Calculations on Ba2NbOS3 (#71) with r²SCAN yield a hull distance of 56 meV/atom, a cohesive energy Ec of 5.42 eV/atom, a D(EF) of 0.20 per eV per atom, a bare linear specific-heat coefficient γb of 3.36 mJ/(mol K²) and a density of 4.88 g/cm3. With r²SCAN, we obtain for Fe5Co3 (C2/m) a hull distance of 27 meV/atom, a cohesive energy Ec of 4.84 eV/atom, a D(EF) of 0.35 per eV per atom, a bare linear specific-heat coefficient γb of 6.72 mJ/(mol K²) and a density of 8.26 g/cm3. With r²SCAN, we obtain for La3ScY2 (#65) a hull distance of 78 meV/atom, a cohesive energy Ec of 3.93 eV/atom, a D(EF) of 1.30 per eV per atom, a bare linear specific-heat coefficient γb of 18.36 mJ/(mol K²) and a density of 5.17 g/cm3. With r2SCAN+rVV10, we obtain for AsBa4P2 (#122) a hull distance of 62 meV/atom, a cohesive energy Ec of 3.97 eV/atom, a D(EF) of 1.01 per eV per atom, a bare linear specific-heat coefficient γb of 16.59 mJ/(mol K²) and a density of 4.86 g/cm3. With r²SCAN, we obtain for In2LaScZn2 (#156) a hull distance of 4 meV/atom, a cohesive energy Ec of 3.15 eV/atom, a D(EF) of 0.21 per eV per atom, a bare linear specific-heat coefficient γb of 3.00 mJ/(mol K²) and a density of 6.56 g/cm3. With r²SCAN, we obtain for Hf2Ru3Y (#123) a hull distance of 0.0 meV/atom, a cohesive energy Ec of 6.65 eV/atom, a D(EF) of 0.29 per eV per atom, a bare linear specific-heat coefficient γb of 4.14 mJ/(mol K²), a density of 11.71 g/cm3 and an E_form (SOC) of -0.703 eV/atom. Calculations on La2Rh3IrAs4 (P-4m2) with r²SCAN yield a hull distance of 18 meV/atom, a cohesive energy Ec of 5.29 eV/atom, a D(EF) of 0.54 per eV per atom, a bare linear specific-heat coefficient γb of 12.8 mJ/(mol K²), a density of 9.63 g/cm3 and an E_form (SOC) of -1.012 eV/atom. With r²SCAN, we obtain for AlGePt6 (#121) a hull distance of 10 meV/atom, a cohesive energy Ec of 5.72 eV/atom, a D(EF) of 0.52 per eV per atom, a bare linear specific-heat coefficient γb of 9.76 mJ/(mol K²), a density of 17.55 g/cm3 and an E_form (SOC) of -0.487 eV/atom. With r²SCAN, we obtain for Sr2YMg9 (R-3m) a hull distance of 50 meV/atom, a cohesive energy Ec of 1.97 eV/atom, a D(EF) of 0.65 per eV per atom, a bare linear specific-heat coefficient γb of 18.2 mJ/(mol K²) and a density of 2.39 g/cm3. With r²SCAN, we obtain for Pd2TaZn (#123) a hull distance of 34 meV/atom, a cohesive energy Ec of 4.86 eV/atom, a D(EF) of 0.46 per eV per atom, a bare linear specific-heat coefficient γb of 4.32 mJ/(mol K²), a density of 12.73 g/cm3 and an E_form (SOC) of -0.448 eV/atom. Calculations on MgPt6Y (#123) with r²SCAN yield a hull distance of 8 meV/atom, a cohesive energy Ec of 5.82 eV/atom, a D(EF) of 0.85 per eV per atom, a bare linear specific-heat coefficient γb of 16.00 mJ/(mol K²), a density of 16.46 g/cm3 and an E_form (SOC) of -0.795 eV/atom. Calculations on BiNi6Sc12 (#204) with r²SCAN yield a hull distance of 8 meV/atom, a cohesive energy Ec of 4.55 eV/atom, a D(EF) of 1.05 per eV per atom, a bare linear specific-heat coefficient γb of 46.9 mJ/(mol K²), a density of 4.92 g/cm3 and an E_form (SOC) of -0.409 eV/atom. With r²SCAN, we obtain for Al3InZr12 (#123) a hull distance of 1 meV/atom, a cohesive energy Ec of 5.40 eV/atom, a D(EF) of 0.69 per eV per atom, a bare linear specific-heat coefficient γb of 25.9 mJ/(mol K²) and a density of 6.29 g/cm3. With r²SCAN, we obtain for AlPt2Y2 (#15) a hull distance of 55 meV/atom, a cohesive energy Ec of 5.87 eV/atom, a D(EF) of 0.66 per eV per atom, a bare linear specific-heat coefficient γb of 7.85 mJ/(mol K²), a density of 9.51 g/cm3 and an E_form (SOC) of -1.218 eV/atom. Calculations on CoGeHNi2 (#123) with r²SCAN yield a hull distance of 39 meV/atom, a cohesive energy Ec of 4.17 eV/atom, a D(EF) of 0.23 per eV per atom, a bare linear specific-heat coefficient γb of 2.70 mJ/(mol K²) and a density of 8.97 g/cm3. With r²SCAN, we obtain for Ge5Mn12 (#155) a hull distance of 27 meV/atom, a cohesive energy Ec of 3.56 eV/atom, a D(EF) of 0.62 per eV per atom, a bare linear specific-heat coefficient γb of 24.8 mJ/(mol K²) and a density of 6.78 g/cm3. Calculations on InSc3Zn (#63) with r²SCAN yield a hull distance of 75 meV/atom, a cohesive energy Ec of 3.56 eV/atom, a D(EF) of 0.52 per eV per atom, a bare linear specific-heat coefficient γb of 6.15 mJ/(mol K²) and a density of 4.87 g/cm3. With r²SCAN, we obtain for SScTeY (#160) a hull distance of 61 meV/atom, a cohesive energy Ec of 5.13 eV/atom, a D(EF) of 0.12 per eV per atom, a bare linear specific-heat coefficient γb of 1.16 mJ/(mol K²), a density of 5.28 g/cm3 and an E_form (SOC) of -1.787 eV/atom. With r²SCAN, we obtain for Ca2Sn9Y (#123) a hull distance of 55 meV/atom, a cohesive energy Ec of 3.52 eV/atom, a D(EF) of 0.38 per eV per atom, a bare linear specific-heat coefficient γb of 10.8 mJ/(mol K²), a density of 6.52 g/cm3 and an E_form (SOC) of -0.378 eV/atom. With r²SCAN, we obtain for CeNiSn3 (#65) a hull distance of 0.0 meV/atom, a cohesive energy Ec of 4.21 eV/atom, a D(EF) of 0.35 per eV per atom, a bare linear specific-heat coefficient γb of 4.15 mJ/(mol K²), a density of 7.67 g/cm3 and an E_form (SOC) of -0.531 eV/atom. Calculations on B8Fe2Ru18Ti9 (#127) with r²SCAN yield a hull distance of 2 meV/atom, a cohesive energy Ec of 6.40 eV/atom, a D(EF) of 0.28 per eV per atom, a bare linear specific-heat coefficient γb of 24.1 mJ/(mol K²) and a density of 8.90 g/cm3. With r²SCAN, we obtain for Ni2RhTe4 (#2) a hull distance of 25 meV/atom, a cohesive energy Ec of 3.70 eV/atom, a D(EF) of 0.45 per eV per atom, a bare linear specific-heat coefficient γb of 7.42 mJ/(mol K²), a density of 8.01 g/cm3 and an E_form (SOC) of -0.285 eV/atom. With r²SCAN, we obtain for BaCa2Ag3 (P4/mmm) a hull distance of 43 meV/atom, a cohesive energy Ec of 2.72 eV/atom, a D(EF) of 0.68 per eV per atom, a bare linear specific-heat coefficient γb of 9.66 mJ/(mol K²) and a density of 5.42 g/cm3. Calculations on Bi2NiO6Zn (#14) with r2SCAN+U yield a hull distance of 89 meV/atom, a D(EF) of 0.08 per eV per atom, a bare linear specific-heat coefficient γb of 1.9 mJ/(mol K²), a density of 8.91 g/cm3 and an E_form (SOC) of -1.125 eV/atom. With r²SCAN, we obtain for As4Fe2Hf2Pd2Zr (#6) a hull distance of 49 meV/atom, a cohesive energy Ec of 5.05 eV/atom, a D(EF) of 0.17 per eV per atom, a bare linear specific-heat coefficient γb of 4.4 mJ/(mol K²), a density of 9.32 g/cm3 and an E_form (SOC) of -0.733 eV/atom. Calculations on AgPt4Sr (#216) with r²SCAN yield a hull distance of 20 meV/atom, a cohesive energy Ec of 5.11 eV/atom, a D(EF) of 0.48 per eV per atom, a bare linear specific-heat coefficient γb of 6.78 mJ/(mol K²), a density of 14.6 g/cm3 and an E_form (SOC) of -0.516 eV/atom. Calculations on Mg4ScY (#216) with r²SCAN yield a hull distance of 29 meV/atom, a cohesive energy Ec of 2.55 eV/atom, a D(EF) of 1.00 per eV per atom, a bare linear specific-heat coefficient γb of 14.16 mJ/(mol K²) and a density of 2.58 g/cm3. With r²SCAN, we obtain for Ba2O6TiY (#225) a hull distance of 74 meV/atom, a cohesive energy Ec of 6.21 eV/atom, a D(EF) of 0.45 per eV per atom, a bare linear specific-heat coefficient γb of 10.6 mJ/(mol K²) and a density of 5.71 g/cm3. Calculations on ScNiPt4Ga2 (P4/mmm) with r²SCAN yield a hull distance of 82 meV/atom, a cohesive energy Ec of 5.40 eV/atom, a D(EF) of 0.36 per eV per atom, a bare linear specific-heat coefficient γb of 6.80 mJ/(mol K²), a density of 14.46 g/cm3 and an E_form (SOC) of -0.738 eV/atom. Calculations on Ca2NiRhSi2 (P-4m2) with r²SCAN yield a hull distance of 55 meV/atom, a cohesive energy Ec of 4.63 eV/atom, a D(EF) of 0.59 per eV per atom, a bare linear specific-heat coefficient γb of 8.40 mJ/(mol K²) and a density of 4.34 g/cm3. With r²SCAN, we obtain for Ni12Sb3Zn (#123) a hull distance of 20 meV/atom, a cohesive energy Ec of 4.17 eV/atom, a D(EF) of 0.63 per eV per atom, a bare linear specific-heat coefficient γb of 23.8 mJ/(mol K²), a density of 9.68 g/cm3 and an E_form (SOC) of -0.105 eV/atom. Calculations on ZrBr (R-3m) with r2SCAN+rVV10 yield a hull distance of 0.0 meV/atom, a cohesive energy Ec of 4.91 eV/atom, a D(EF) of 0.16 per eV per atom, a bare linear specific-heat coefficient γb of 0.74 mJ/(mol K²) and a density of 5.66 g/cm3.